Simulation summary

formula  space group  method  result
KZnAs  No. 194  r²SCAN  volume of the unit cell 157.3 Å³; number of atoms in the cell 6; volume per atom 26.22 Å³
Sn2GeTe3  No. 15  SevenNet-0 (machine-learned potential)  unit cell volume 742.2 Å³; number of formula units Z 4; volume per atom 30.92 Å³
MnAl2S2Se2  P1  PBEsol  unit cell volume 157.7 Å³; number of atoms in the cell 7
InSbSe  No. 164  r2SCAN+rVV10  volume of the conventional unit cell (Z = 4) 370.7 Å³
Y4CS2  No. 65  r²SCAN  unit-cell volume 317.6 Å³; number of atoms in the cell 14; volume per atom 22.69 Å³
Sr2Ta3O9  No. 127  r²SCAN  unit-cell volume (Z = 2) 377.4 Å³
Mg4Pt2GaGe  No. 187  r²SCAN  unit cell volume (8 atoms) 140.7 Å³; volume per atom 17.59 Å³
CrAu2Pd  P4/mmm  MACE-MPA-0 (machine-learned potential)  unit cell volume 66.85 Å³; number of formula units Z 1
NaAlTe2  No. 140  r²SCAN  volume of the unit cell 470.9 Å³; number of atoms in the cell 16
Ti3RuPd4  No. 123  r²SCAN  unit-cell volume 120.2 Å³; number of formula units Z 1
Ce2O2S  P-3m1  r²SCAN  unit cell volume 95.10 Å³; number of atoms in the cell 5; volume per atom 19.02 Å³
Y2ZnSi2  No. 71  LDA  unit cell volume (10 atoms) 191.0 Å³; volume per atom 19.10 Å³